DFT results

crystal	symmetry	method	result
CsYPuBr6	P-31c, No. 163	HSE06	calculated VBM–CBM gap 1.68 eV
AgScSe2	Fd-3m, No. 227	HSE06	calculated direct gap E_g^dir 2.31 eV
Ba3Ti2MoO9	C2/m, No. 12	r²SCAN+U	Pugh's ratio B/G 1.67; speed of longitudinal sound waves 7.06 km s⁻¹; transverse elastic wave velocity v_t 4.07 km s⁻¹; mean acoustic wave velocity 4.52 km s⁻¹; θ_D 572 K; κ_ph,min 1.5 W/(m K)
Hf2BN	Cmcm, No. 63	r²SCAN	formation energy from the elements -1.34 eV/atom
Ra2CmTaO6	Fm-3m, No. 225	r²SCAN	oxygen electric field gradient (V_zz) -0.39 ×10²¹ V/m²; O-site field-gradient asymmetry parameter 0.00; magnitude of C_Q(O) 0.240 MHz; highest O NQR frequency 0.072 MHz
Hf2Zr4B3C	C2	PBEsol	lowest optical-branch frequency at the BZ center (negative for an imaginary mode) 81.96 1/cm
Ga3Al2AsN2P2	Cm, No. 8	PET-OMAD-S (machine-learned potential)	lowest optical-branch frequency at the BZ center (negative for an imaginary mode) 75.81 1/cm
Ca9In4	I4/m	r²SCAN	logarithmic volume derivative of the magnetic moment -0.25; bulk modulus (K) 28.2 GPa